DFT results

| crystal | space group | case | method | result |
|---|---|---|---|---|
| Mg(SH)Cl | P63mc, No. 186 | - | r2SCAN+rVV10 | volume per atom 18.5 Å3/atom |
| SrYPt10 | Pmmm, No. 47 | - | r²SCAN | unscreened Drude plasma energy 5.03 eV; lowest principal unscreened plasma frequency 4.40 eV; energy of the lowest-lying plasmon 21.34 eV; localized surface plasmon resonance quality factor −ε1/ε2 at 633 nm 0.50; solar absorptivity of the opaque material 32 %; visible light transmission (VLT) through a 10 nm film 22 % |
| V2O5 | P21/m | temperature: 300 | Boltzmann equation in PET-MAD, on a structure that the potential relaxed and DFT didn't | κ-weighted median phonon MFP (MLIP, BTE, 300 K) 7.4 nm |
| ZnVSF5 | P-1, No. 2 | (001) facet, outermost layer S, subsurface S | r²SCAN | work function 5.52 eV |